Simulation summary

Calculations on GeSc4Te7 (P-3m1) with rev-vdW-DF2 yield a cell volume of 350.4 Å³ and a number of atoms in the cell of 12. Calculations on Mn4YSi2 (Cmmm, orthorhombic) with r2SCAN yield a cell volume (Z = 2) of 218.0 Å³ and a volume per atom of 15.57 Å³.